Calculated properties

We ran r2SCAN meta-GGA on TiTaPt2 (Cmmm) and found that its enthalpy of formation is -0.83 eV per atom.